DFT results

Formula; Space group; Case; Functional; Remark; Result
YPd15Sn4; P4/mmm; -; r2SCAN; -; "ε2 at 0.5 eV excluding the intraband (Drude) term 41; ε2 at 0.75 eV excluding the intraband (Drude) term 51; ε2 at 1 eV excluding the intraband (Drude) term 49; ε2 at 1.25 eV excluding the intraband (Drude) term 41; ε2 at 1.5 eV excluding the intraband (Drude) term 44; ε2 at 2 eV excluding the intraband (Drude) term 31"
MnFeAl; P4/nmm; (103) surface; r2SCAN; -; surface energy γ 1.79 J/m^2
a-Ca70Mg30 (at.%); -; -; r2SCAN; "a learned potential made the glass; this method failed its lab check"; κ_total(600 K) 23.3 W m⁻¹ K⁻¹
ThSiS; I4/mmm; -; r2SCAN; -; "CIE L* 68; CIELAB red-green coordinate a* 0.00; CIELAB b* 0.00; C* 0.00"
MgCrVO4; Imma; -; r2SCAN+U; -; "spin splitting between the valence band edges 0.72 eV; opposite-spin CBM relative to the overall CBM 0.97 eV"
PrRhC2; Amm2; -; r2SCAN; -; (ρλ)_max (worst transport axis) 47.8 ×10⁻¹⁶ Ω m²
ordered Hf0.8Zr0.2C; I4/mmm; (110)-oriented surface, t_film = 9.2 Å; PBEsol; -; work function Φ 4.12 eV
Hf2VGa2; P4/mbm; -; r2SCAN; -; enthalpy of formation -0.51 eV atom⁻¹
AuGaS2; Cc; 600 K; r2SCAN; -; "median heat-carrier speed in the least thermally conductive direction 1.2 km/s; median phonon lifetime (heat-carrying modes, minimum-κ direction) 19 ps"
Ba4AsBr5; Immm; -; HSE03; -; calculated direct gap Eg,dir 2.113 eV
ordered Mg0.5Zn0.5Al2S4; F-43m; -; r2SCAN; -; "calculated density 2.93 g/cm^3; energy above the lowest-energy combination of other phases 11 meV per atom; cohesive energy (E_coh) 4.23 eV atom⁻¹"
VPd12Te3; P4/mmm; -; r2SCAN; -; "occupation n_3d per V atom 3.6; EF-referenced center of mass of the occupied V 3d partial DOS -1.90 eV; occupation n_4d per Pd atom 9.3; EF-referenced center of mass of the occupied Pd 4d partial DOS -2.70 eV; occupation n_5s per Te atom 1.8; EF-referenced center of mass of the occupied Te 5s partial DOS -12.32 eV"